Simulation summary

formula & space group & case & functional & remark & surface energy per unit area [J/m^2] \\
\hline
orthorhombic Y$_{2}$MnS$_{4}$ & No. 36 & (130)-oriented surface, outermost layer S, subsurface Y and S & r2SCAN & - & 0.61 \\
monoclinic Hf$_{3}$ZrO & No. 8 & (100)-oriented surface & r2SCAN & - & 1.86 \\
tetragonal CuCoSe$_{2}$ & No. 111 & (111)-oriented surface & r2SCAN & - & 0.41 \\
rhombohedral LaAlO$_{3}$ & No. 167 & (12$\bar{3}$2)-oriented surface & r2SCAN & - & 1.57 \\
La2Rh3Sn5 & Ibam & (101) surface & r2SCAN+rVV10 & - & 1.14 \\
tetragonal BaSiSb$_{2}$ & No. 122 & (101)-oriented surface & r2SCAN+rVV10 & - & 0.64 \\
cubic Be$_{3}$CrN$_{4}$ & No. 215 & (111)-oriented surface, different surface termination, without spin polarization & r2SCAN & may be polar & 2.65 \\
YInSn2 & P4/mmm & (212) surface & PBEsol & - & 0.70 \\